Q: What does r2SCAN+rVV10 give for a P2$_{1}$/m V$_{2}$O$_{5}$(001)/P6$_{3}$mc InN(0001)A junction?
A: The work of separation is 1.46 J/m² and the shortest distance across is 1.39 Å.

Task: estimate the r2SCAN+U result for Ba3YFe2O9 in P-3m1.
Answer: energy of formation -2.50 eV/atom

Task: estimate the G0W0 from r2SCAN (with r2SCAN's spin-orbit coupling added) result for triclinic Sr$_{3}$Al$_{3}$N$_{5}$ in P-1.
Answer: theoretical least direct gap by G0W0 with spin-orbit coupling 3.94 eV and theoretical excess of the least direct gap over the band gap by G0W0 with spin-orbit coupling 0.19 eV

Q: What does r²SCAN give for Sr4Pd3Au in Pmm2?
A: The nearest neighbours (Pd–Pd) is 2.82 Å, the nearest neighbours (Pd–Au) is 2.83 Å, the nearest neighbours (Sr–Pd) is 3.17 Å and the nearest neighbours (Sr–Au) is 3.22 Å.